First-principles data

Ga2InSb3 [Cc], hole carriers; r²SCAN + SOC (remark: The undoped crystal's own electrons and holes change the coefficient by 10 μV/K or more up to 10¹⁸ per cm³ at 300 K, up to 10¹⁹ at 600 K and up to 10¹⁹ at 900 K, and the second set's often at heavier doping and lower temperature too. Those values, of which some even have their sign reversed, hang on the gap, and on giving electrons and holes the same relaxation time. r2SCAN usually makes a gap too narrow. HSE06 gives these bands a gap of 0.40 eV); (S²σ/τ)_max at T = 300 K: 4.0 ×10¹⁰ W/(m K² s); (S²σ/τ)_max at T = 600 K: 13 ×10¹⁰ W/(m K² s); (S²σ/τ)_max at T = 900 K: 26 ×10¹⁰ W/(m K² s)
Ga2MnTi2 [P4/mbm]; r2SCAN; ρλ along the worst axis: 21.5 ×10⁻¹⁶ Ω m²; current spin polarization: 5 %
AlRuSc2(3 1 1) slab [Fm-3m]; r2SCAN; vacuum work function: 3.60 eV
TiCsCl3 [C2/m]; r²SCAN+U+rVV10; stiffness matrix element C46: 0.0 GPa
ordered Cd0.25Hg0.25Zn0.5Se [Cm], uniaxial strain ∥ [100]: -1%; Stillinger-Weber (force field); lowest optical phonon frequency at Γ (imaginary shown as negative): 60.21 1/cm
GaNi2Hf2 [Cmmm]; r2SCAN; imaginary part of the interband dielectric function at 3 eV: 16; imaginary part of the interband dielectric function at 5 eV: 11
VSr2S4 [Pnn2], temperature: 300 K; r²SCAN+rVV10; frequency at 50% cumulative lattice thermal conductivity: 29 1/cm; frequency at 90% cumulative lattice thermal conductivity: 132 1/cm
C6H8AgN3O2 [P21], electrons; r²SCAN + SOC; (S²σ/τ)_max at T = 300 K: 6.7 ×10¹⁰ W/(m K² s); (S²σ/τ)_max at T = 600 K: 11 ×10¹⁰ W/(m K² s); (S²σ/τ)_max at T = 900 K: 12 ×10¹⁰ W/(m K² s)